First-principles data

Calculations on HoVO$_{3}$ (Pnma, #62) with r2SCAN+U and HSE06 yield a static dielectric constant of 18.2. Calculations on calcium amidoborane (C2, #5) with r2SCAN and r2SCAN+rVV10 yield a static dielectric constant of 5.5. Calculations on YAG (yttrium aluminum garnet) with r2SCAN+D3 yield a static dielectric constant of 10.9. Measurements on Y3Al5O12 (Ia-3d) find a static permittivity of 10.8 (garnet, ceramic). Calculations on KHIBr (P6$_{3}$mc, #186) with r2SCAN+D3(BJ) yield a static dielectric constant of 7.3. Calculations on Rb$_{3}$AlO$_{3}$ (C2/m, #12) with r2SCAN yield a static dielectric constant of 8.7. Calculations on BiGaCr$_{2}$S$_{6}$ (P2$_{1}$/m, #11) with r2SCAN and PBEsol+U yield a static dielectric constant of 17.4. Calculations on ZnAlNO (Pca2$_{1}$, #29) with r2SCAN+D3(BJ) yield a static dielectric constant of 8.5. Calculations on CaSb2SnO6 (R3) with PBEsol yield a static dielectric constant of 10.4.